BaBeSi (space group Pnma); HSE06; calculated band gap Eg 0.0 eV
CdPbK2Cl6 (space group #99); r²SCAN+rVV10; calculated band gap Eg 2.9 eV